Simulation summary

## SrRh3Zn2 in No. 191
PBEsol results
conventional cell volume (6 atoms): 102.3 Å³
volume per atom: 17.05 Å³

## InAl3AsSb3 in No. 6
r²SCAN results
unit cell volume (8 atoms): 233.0 Å³